Computed values

With r2SCAN+U shifted to the HSE06 gap, we obtain for F10 K4 Ni3 in I4/mmm a direct absorption onset at α = 1 μm⁻¹ of 6.50 eV, a theoretical blueshift of the absorption onset from the bandgap of 0.27 eV, a direct absorption onset at α = 10 μm⁻¹ of 6.63 eV, a direct optical absorption coefficient α at λ = 589 nm of 0.00 per μm and a theoretical maximum power conversion efficiency of a 0.5 μm thick solar cell from direct absorption of 0.0 %. Calculations on C16H12BrNO2 in P-1 with r2SCAN+rVV10 shifted to the HSE06 gap yield a direct absorption onset at α = 1 μm⁻¹ of 3.79 eV, a theoretical blueshift of the absorption onset from the bandgap of 0.05 eV, a direct absorption onset at α = 10 μm⁻¹ of 3.79 eV, a direct optical absorption coefficient α at λ = 589 nm of 0.00 per μm and a theoretical maximum power conversion efficiency of a 0.5 μm thick solar cell from direct absorption of 0.3 %. With r2SCAN shifted to the HSE06 gap, we obtain for Ge3 O9 Rb1 Ta1 in P-6c2 a direct absorption onset at α = 1 μm⁻¹ of 5.84 eV, a theoretical blueshift of the absorption onset from the bandgap of 0.32 eV, a direct absorption onset at α = 10 μm⁻¹ of 6.39 eV, a direct optical absorption coefficient α at λ = 589 nm of 0.00 per μm and a theoretical maximum power conversion efficiency of a 0.5 μm thick solar cell from direct absorption of 0.0 %. Calculations on Ba6 F26 Ni7 in Immm with r2SCAN+U shifted to the HSE06 gap yield a direct absorption onset at α = 1 μm⁻¹ of 6.08 eV, a theoretical blueshift of the absorption onset from the bandgap of 0.17 eV, a direct absorption onset at α = 10 μm⁻¹ of 7.05 eV, a direct optical absorption coefficient α at λ = 589 nm of 0.00 per μm and a theoretical maximum power conversion efficiency of a 0.5 μm thick solar cell from direct absorption of 0.0 %. With r2SCAN+U+rVV10 shifted to the HSE06 gap, we obtain for MnSbO4 in Cmmm a direct absorption onset at α = 1 μm⁻¹ of 3.45 eV, a theoretical blueshift of the absorption onset from the bandgap of 0.08 eV, a direct optical absorption coefficient α at λ = 589 nm of 0.00 per μm and a theoretical maximum power conversion efficiency of a 0.5 μm thick solar cell from direct absorption of 1.4 %. Calculations on BaBi4Ti4O15 in I4/mmm with r2SCAN shifted to the HSE06 gap yield a direct absorption onset at α = 1 μm⁻¹ of 3.78 eV, a theoretical blueshift of the absorption onset from the bandgap of 0.71 eV, a direct absorption onset at α = 10 μm⁻¹ of 4.40 eV, a direct optical absorption coefficient α at λ = 589 nm of 0.00 per μm and a theoretical maximum power conversion efficiency of a 0.5 μm thick solar cell from direct absorption of 0.3 %. With r2SCAN+U shifted to the HSE06 gap, we obtain for Cl6 Tl1 U1 in C2/m a direct absorption onset at α = 1 μm⁻¹ of 3.89 eV, a theoretical blueshift of the absorption onset from the bandgap of 0.29 eV, a direct absorption onset at α = 10 μm⁻¹ of 4.06 eV, a direct optical absorption coefficient α at λ = 589 nm of 0.00 per μm and a theoretical maximum power conversion efficiency of a 0.5 μm thick solar cell from direct absorption of 0.1 %. Calculations on Bi1 Er3 Na4 S8 in R-3m with r2SCAN shifted to the HSE06 gap (remark: 4f levels left out) yield a direct absorption onset at α = 1 μm⁻¹ of 3.68 eV, a theoretical blueshift of the absorption onset from the bandgap of 0.48 eV, a direct absorption onset at α = 10 μm⁻¹ of 3.95 eV, a direct optical absorption coefficient α at λ = 589 nm of 0.00 per μm and a theoretical maximum power conversion efficiency of a 0.5 μm thick solar cell from direct absorption of 0.6 %.